Computed values

| Formula | Symmetry | Theory | Plasma frequency of the conduction electrons [eV] |
|---|---|---|---|
| AsSe | Cmcm | r2SCAN, from the optical spectrum | 9.51 |
| Ho3AsSeS | P3m1 | r2SCAN+rVV10, from the optical spectrum | 4.34 |
| Bi3AsSe2 | C2/c | r2SCAN+rVV10, from the optical spectrum | 5.91 |
| La3Ga3Al | Imm2 | r2SCAN+rVV10, from the optical spectrum | 2.11 |